Simulation summary

compound & space group & theory & remark & calculated energy depth to which empty surface states extend into the bandgap [eV] & calculated extension of filled surface states into the gap from the valence band edge [eV] & calculated combined extension of occupied and unoccupied surface states into the gap [eV] \\
\hline
CaGe$_4$O$_9$ & C2 & a search for surface states (r2SCAN) & may differ on a face or cut of like energy & 0.00 & 1.10 & 1.10 \\